Calculated properties

Within r2SCAN, YCo₅P₃ (space group Pnma) is found to have a cell volume V of 433.8 Å³ and a number of formula units Z of 4.
Within PBEsol, Zr₃Ni₂Cu (space group P4/mmm) is found to have a cell volume V (6 atoms) of 96.93 Å³.
Within LDA, Co₄Ni₃Cu (space group Pmmm) is found to have a cell volume V (Z = 1) of 81.24 Å³.
Within r2SCAN, Al4Se3S2 (space group C2/m) is found to have a cell volume V of 353.6 Å³, a number of atoms in the cell of 18 and a volume per atom of 19.64 Å³.
Within HSE06, YAsO₃ (space group Pnma) is found to have a cell volume V (20 atoms) of 276.0 Å³ and a volume per atom of 13.80 Å³.
Within r2SCAN+SOC, B₂AsBi (space group R3m) is found to have a cell volume V (hexagonal axes) of 409.1 Å³ and a number of formula units Z of 6.
FeCl₂ (iron dichloride) (space group Pnnm) was studied in r2SCAN+U, where its cell volume V (6 atoms) equals 127.4 Å³.
rocksalt lead monotelluride (space group Fm3̄m) was studied in WC, where its cell volume V (Z = 4) equals 266.0 Å³.
Within r2SCAN+rVV10, C22H24O2 (space group P-1) is found to have a cell volume V (48 atoms) of 409.0 Å³.
Within LDA, HfGe3 (space group Cmcm) is found to have a cell volume V (16 atoms) of 275.5 Å³.
Within r2SCAN, Yb₂Al₃Sn₃ (space group Pmmm) is found to have a cell volume V of 175.4 Å³ and a number of atoms in the cell of 8.
Ba₃Ag₂In₄ (space group C2/m) was studied in r2SCAN, where its cell volume V equals 573.1 Å³ and its number of atoms in the cell equals 18.
Ag₂GeO₃ (silver metagermanate) (space group P2₁2₁2₁) was studied in r2SCAN+rVV10, where its cell volume V (24 atoms) equals 338.4 Å³ and its volume per atom equals 14.10 Å³.
Nb₂CAs MAX phase (space group P6₃/mmc) was studied in r2SCAN0, where its cell volume V (Z = 2) equals 112.7 Å³.
Within HSE06, AlInS₂ (space group R3m) is found to have a cell volume V (hexagonal axes) of 240.9 Å³, a number of formula units Z of 3 and a volume per atom of 20.07 Å³.
Within PET-OMat-S (machine-learned potential), ZrIrPtAu (space group Pmmm) is found to have a cell volume V of 67.17 Å³, a number of atoms in the cell of 4 and a volume per atom of 16.79 Å³.
CuHg₂AlSe₄ (space group I4̄2m) was studied in r2SCANh+SOC, where its cell volume V (16 atoms) equals 400.7 Å³ and its volume per atom equals 25.04 Å³.
Within vdW-DF2, Li₂SnN₂ (space group P3̄m1) is found to have a cell volume V of 54.17 Å³ and a number of atoms in the cell of 5.
Li₄BeP₂ (space group R3m) was studied in HSE06, where its cell volume V (hexagonal axes) equals 270.5 Å³, its number of formula units Z equals 3 and its volume per atom equals 12.88 Å³.
Within r2SCAN+rVV10, Ca3Mg4Sn4 (space group Immm) is found to have a cell volume V of 575.5 Å³ and a number of atoms in the cell of 22.
Within PBEsol, Co₂NiZnN (space group P4/mmm) is found to have a cell volume V of 50.22 Å³ and a number of formula units Z of 1.
Within r2SCAN+rVV10, Rb₄La₃CeSe₈ (space group R3̄m) is found to have a cell volume V (hexagonal axes) of 1606 Å³, a number of formula units Z of 3 and a volume per atom of 33.46 Å³.
Within r2SCAN+D3(BJ), wurtzite mercury(II) sulfide is found to have a cell volume V of 103.1 Å³, a number of formula units Z of 2 and a volume per atom of 25.79 Å³.
Mn2PdF6 (space group P-31m) was studied in r2SCAN, where its cell volume V (Z = 1) equals 117.6 Å³.